DFT results

formula & space group & method & resistivity times mean free path, ρλ (mean over directions) [10⁻¹⁶ Ω m²] & resistivity times mean free path, ρλ (in the basal plane) [10⁻¹⁶ Ω m²] & resistivity times mean free path, ρλ (along c) [10⁻¹⁶ Ω m²] & Poisson's ratio (Hill average) & longitudinal speed of sound in a polycrystal [km/s] & transverse speed of sound in a polycrystal [km/s] \\
\hline
tetragonal IrCu & P4/nmm, No. 129 & DFT-PBEsol & 9.660 & 9.401 & 10.22 & 0.295 & 4.926 & 2.656 \\
trigonal NbGaN$_2$ & P3m1, No. 156 & DFT-PBEsol & 15.46 & 15.73 & 14.96 & 0.357 & 6.516 & 3.075 \\